First-principles data

With r2SCAN+U, we obtain for Ag3PuBr7 [Cm] an average Bader charge of Ag of 0.53 e, an average Bader charge of Pu of 2.06 e and an average Bader charge of Br of -0.52 e. With r2SCAN+rVV10, we obtain for GeIrS₃ [P2₁/m, monoclinic] an average Bader charge of Ge of 1.04 e, an average Bader charge of Ir of 0.60 e and an average Bader charge of S of -0.54 e. With r2SCAN, we obtain for V2B [I4/mcm] an average Bader charge of V of 0.71 e and an average Bader charge of B of -1.43 e. With r2SCAN, we obtain for Sr₂LaPd₄Ge₄ [Immm, orthorhombic] an average Bader charge of Sr of 1.41 e, an average Bader charge of La of 1.60 e, an average Bader charge of Pd of -0.74 e and an average Bader charge of Ge of -0.37 e. With r2SCAN+rVV10, we obtain for Cs₂MoO₂S₂ [C2/c, monoclinic] an average Bader charge of Cs of 0.85 e, an average Bader charge of Mo of 2.20 e, an average Bader charge of O of -1.02 e and an average Bader charge of S of -0.93 e. With r2SCAN, we obtain for Sc₂Mg₂Ag₂AuTl [P-4m2, tetragonal] an average Bader charge of Sc of 1.55 e, an average Bader charge of Mg of 1.56 e, an average Bader charge of Ag of -1.25 e, an average Bader charge of Au of -2.13 e and an average Bader charge of Tl of -1.57 e. Calculations on Pt₂Ga₃ [P-3m1, trigonal] with r2SCAN yield an average Bader charge of Pt of -1.14 e and an average Bader charge of Ga of 0.76 e. Calculations on RbLi₃S₂ [C2/m, monoclinic] with r2SCAN yield an average Bader charge of Rb of 0.81 e, an average Bader charge of Li of 0.87 e and an average Bader charge of S of -1.71 e. With r2SCAN+U+rVV10, we obtain for double perovskite cesium sodium iron chloride an average Bader charge of Cs of 0.87 e, an average Bader charge of Na of 0.88 e, an average Bader charge of Fe of 1.71 e and an average Bader charge of Cl of -0.72 e. Calculations on Sc₂Pt₉Sb [P4/mmm, tetragonal] with r2SCAN yield an average Bader charge of Sc of 1.73 e, an average Bader charge of Pt of -0.50 e and an average Bader charge of Sb of 1.04 e. Calculations on La [R-3m] with r2SCAN yield an average Bader charge of La of 0.00 e. Calculations on Ca₇Bi₃N₂ [I4/mmm, tetragonal] with r2SCAN+rVV10 yield an average Bader charge of Ca of 1.38 e, an average Bader charge of Bi of -1.90 e and an average Bader charge of N of -1.99 e. Calculations on Sr₂LaSb₂ [P-3m1, trigonal] with r2SCAN+rVV10 yield an average Bader charge of Sr of 1.27 e, an average Bader charge of La of 1.57 e and an average Bader charge of Sb of -2.05 e. With r2SCAN, we obtain for PuPt₅ [F-43m, cubic] an average Bader charge of Pu of 1.75 e and an average Bader charge of Pt of -0.35 e. With r2SCAN, we obtain for Cr₂RhPt [I-4m2, tetragonal] an average Bader charge of Cr of 0.88 e, an average Bader charge of Rh of -0.63 e and an average Bader charge of Pt of -1.14 e. With r2SCAN, we obtain for ScCm₂TaO₇ [Imma, orthorhombic] an average Bader charge of Sc of 2.13 e, an average QTAIM charge on Cm of 2.15 e, an average Bader charge of Ta of 3.05 e and an average Bader charge of O of -1.35 e. With r2SCAN+U, we obtain for Mn₃SiO₄F₂ [Pnma, orthorhombic] an average Bader charge of Mn of 1.59 e, an average Bader charge of Si of 3.30 e, an average Bader charge of O of -1.60 e and an average Bader charge of F of -0.84 e. Calculations on Mg₁₃In₃ [Amm2, orthorhombic] with r2SCAN yield an average Bader charge of In of -1.89 e. With r2SCAN, we obtain for Ca₁₁(CN₂)₂N₆ [P4₂/mnm, tetragonal] an average Bader charge of Ca of 1.43 e, an average Bader charge of C of 1.59 e and an average Bader charge of N of -1.89 e. With r2SCAN, we obtain for Au7In2Ge2 [C2/m] an average Bader charge of Au of -0.40 e, an average Bader charge of In of 0.85 e and an average Bader charge of Ge of 0.54 e. With r2SCAN, we obtain for Zr₂IrPd [Amm2, orthorhombic] an average Bader charge of Zr of 1.66 e, an average Bader charge of Ir of -1.90 e and an average Bader charge of Pd of -1.43 e. Calculations on Cr3NiSb4 [P-3m1] with r2SCAN yield an average Bader charge of Cr of 0.72 e, an average Bader charge of Ni of -0.20 e and an average Bader charge of Sb of -0.49 e. Calculations on Ti₃Ir₂Ga [P4/mmm, tetragonal] with r2SCAN yield an average Bader charge of Ti of 1.38 e, an average Bader charge of Ir of -1.57 e and an average Bader charge of Ga of -0.99 e. Calculations on Li₄PaHf₃S₈ [R-3m, rhombohedral] with r2SCAN yield an average Bader charge of Li of 0.91 e, an average Bader charge of Pa of 1.99 e, an average Bader charge of Hf of 1.93 e and an average Bader charge of S of -1.43 e.